Calculated properties

| Crystal | Space group | Case | Functional | Remark | Result |
|---|---|---|---|---|---|
| ScZn2SbO6 | R3 | +2.4% axial strain in the [0001] direction | DFT (r2SCAN) | - | lowest zone-center optical phonon frequency (negative if imaginary) 94.60 cm-1; relative permittivity ε_r (electronic contribution, averaged over directions) 4.234; directionally averaged long-wavelength refractive index 2.058; n_e − n_o -0.009 |
| Ba2ZrSnO6 | Fm-3m | - | DFT (r2SCAN) | doubtful: two programs disagree under PBEsol | lowest zone-center optical phonon frequency (negative if imaginary) 82.17 cm-1 |
| BaSrO4 | Cmmm | +1% biaxial strain in the (100) plane | DFT (r2SCAN) | - | lowest zone-center optical phonon frequency (negative if imaginary) -93.15 cm-1; relative permittivity ε_r (electronic contribution, averaged over directions) 3.215; directionally averaged long-wavelength refractive index 1.793 |
| Pb5Se4Te | R-3m | at 8 GPa | PET-MAD-S 1.6 (machine-learned potential) | - | lowest zone-center optical phonon frequency (negative if imaginary) 39.02 cm-1 |
| Ga2Al2N3As | Cmm2 | with the lattice vectors of Ga2Al2N3P | DFT (r2SCAN) | - | lowest zone-center optical phonon frequency (negative if imaginary) 141.2 cm-1 |
| SnGe3Si6 | Imm2 | - | PET-OMAD-S (machine-learned potential) | - | lowest zone-center optical phonon frequency (negative if imaginary) 48.32 cm-1 |
| CsKBr2 | R-3m | at 3 GPa | DFT (PBEsol) | - | lowest zone-center optical phonon frequency (negative if imaginary) 78.47 cm-1; relative permittivity ε_r (electronic contribution, averaged over directions) 2.903; directionally averaged long-wavelength refractive index 1.704; n_e − n_o 0.017 |
| Hf2PdSi2 | C2/m | - | MACE-MPA-0 (machine-learned potential) | - | lowest zone-center optical phonon frequency (negative if imaginary) 77.52 cm-1 |
| B19 WIr | Pmma | - | DFT (r2SCAN) | - | lowest zone-center optical phonon frequency (negative if imaginary) 91.01 cm-1 |
| SnGe6C | P3m1 | +2.25% axial strain in the [0001] direction | GFN1-xTB (tight binding) | - | lowest zone-center optical phonon frequency (negative if imaginary) 20.64 cm-1 |
| PbSc2GeO6 | R3 | with the lattice vectors of PbSc2SnO6 | DFT (r2SCAN) | - | lowest zone-center optical phonon frequency (negative if imaginary) 59.36 cm-1 |
| LaSbS2F2 | Pmn21 | +2.25% biaxial strain in the (001) plane, other dimensions held | DFT (r2SCAN) | - | lowest zone-center optical phonon frequency (negative if imaginary) -86.76 cm-1; relative permittivity ε_r (electronic contribution, averaged over directions) 5.463; directionally averaged long-wavelength refractive index 2.337 |
| Al4SbAsBi2 | I-4 | - | DFT (PBEsol) | - | lowest zone-center optical phonon frequency (negative if imaginary) 49.07 cm-1 |
| Y3ZnNiCuAl3 | P-6 | - | PET-OMat-S (machine-learned potential) | - | lowest zone-center optical phonon frequency (negative if imaginary) 110.3 cm-1 |
| LiZn2InSe4 | I-42m | - | vdW-DF2 | - | lowest zone-center optical phonon frequency (negative if imaginary) 61.99 cm-1 |
| CaRuNiGa2 | I-4m2 | - | HSEsol | - | lowest zone-center optical phonon frequency (negative if imaginary) 117.8 cm-1 |
| AsCl2Br | P1 | - | HSE06+D3 | - | lowest zone-center optical phonon frequency (negative if imaginary) 34.07 cm-1 |
| rutile germania | - | +6.75% shear, axes [001] and [110] | PET-OMat-S+D3(BJ) (machine-learned potential) | - | lowest zone-center optical phonon frequency (negative if imaginary) 109.2 cm-1 |
| Hf3ZrTi2Au3Cu3 | Cmm2 | +2.4% uniaxial strain along [001], other dimensions held | DFT (r2SCAN) | - | lowest zone-center optical phonon frequency (negative if imaginary) 54.71 cm-1 |
| TiGeSi2O8 | Immm | - | DFT (PBEsol) | - | lowest zone-center optical phonon frequency (negative if imaginary) 116.1 cm-1; relative permittivity ε_r (electronic contribution, averaged over directions) 4.814; directionally averaged long-wavelength refractive index 2.194 |
| ZnV2N4 | Fd-3m | - | MACE-MPA-0 (machine-learned potential) | - | lowest zone-center optical phonon frequency (negative if imaginary) -191.6 cm-1 |
| InNbO4 (indium niobate) | C2/m | - | DFT (r2SCAN) | - | lowest zone-center optical phonon frequency (negative if imaginary) 79.16 cm-1; κ_l,avg (300 K) 6.652 W/(m·K); isotopically pure lattice thermal conductivity κ_pure at 300 K, averaged over x, y and z 6.656 W/(m·K) |
| Y4AsP2Se | P2/m | - | MACE-MPA-0 (machine-learned potential) | - | lowest zone-center optical phonon frequency (negative if imaginary) 93.45 cm-1 |
| MgY2ScN | P4/mmm | - | hybrid DFT (HSE06) | - | lowest zone-center optical phonon frequency (negative if imaginary) 115.2 cm-1 |
| AgPSe | Pnma | - | DFT (PBEsol) | - | lowest zone-center optical phonon frequency (negative if imaginary) -60.51 cm-1 |
| Zr2Ta2SiGe | Imma | biaxially strained by +2% in the (001) plane, cell otherwise fixed | DFT (PBEsol) | - | lowest zone-center optical phonon frequency (negative if imaginary) 59.42 cm-1 |
| CdHgSe2 | R3m | - | DFT (PBEsol) | - | lowest zone-center optical phonon frequency (negative if imaginary) 26.20 cm-1; phonon thermal conductivity perpendicular to the c-axis at 300 K 2.043 W/(m·K) |
| GaBiS4 | Cmmm | - | PBEsol+D3(BJ) | - | lowest zone-center optical phonon frequency (negative if imaginary) -98.79 cm-1 |
| Na2O | P42/mnm | - | PET-MAD-S 1.6 (machine-learned potential) | - | lowest zone-center optical phonon frequency (negative if imaginary) 58.17 cm-1; κ_l,avg (300 K) 7.261 W/(m·K); phonon thermal conductivity perpendicular to the c-axis at 300 K 6.075 W/(m·K); lattice contribution to the c-axis thermal conductivity at 300 K 9.632 W/(m·K); isotopically pure lattice thermal conductivity κ_pure at 300 K, averaged over x, y and z 7.262 W/(m·K) |
| AgCuHgSnS4 | I-4 | +1.5% isotropic strain within the (100) plane | DFT (PBEsol) | - | lowest zone-center optical phonon frequency (negative if imaginary) 34.26 cm-1 |
| Fe2PdB2 | P4/mbm | - | DFT (r2SCAN) | doubtful | lowest zone-center optical phonon frequency (negative if imaginary) 83.39 cm-1 |
| SnSiC | P-3m1 | - | hybrid DFT (HSE06) | - | lowest zone-center optical phonon frequency (negative if imaginary) 82.39 cm-1 |